| Crystal | Space group | Theory | Log moment slope with log volume | Hydrostatic bulk modulus [GPa] |
|---|---|---|---|---|
| Zr3Ti2Zn3 | Immm | r²SCAN | 2.00 | 111 |
| Y3PtN | Cmcm | r²SCAN | 0.66 | 104 |
| MnCuAuGa | F-43m | r²SCAN | 0.40 | 125 |
| MoMnSi | P-62m | r²SCAN | 1.34 | 184 |